GGA-PBEsol predicts that Al3In2NAs3Sb (Cm) has a formation energy from the elements of -0.2 eV/atom.
r²SCAN predicts that the (10-12) face of molybdenum dinitride (MoN2) (No. 194) (terminated by MoN2 over MoN2) has a workfunction of 4.8 eV.
r²SCAN gives InRhSr2N (No. 123) a CIELAB lightness L* of 82, an a* of -2, a CIE b* of 10 and a CIELAB chroma C* of 11.
r2SCAN + SOC predicts that electrons in ZnSbF7 (Imma) has a S (600 K, doping 1e+18 cm⁻³) of -544 μV/K, a S (600 K, doping 1e+19 cm⁻³) of -347 μV/K, a S (600 K, doping 1e+20 cm⁻³) of -164 μV/K and a S (600 K, doping 1e+21 cm⁻³) of -47 μV/K.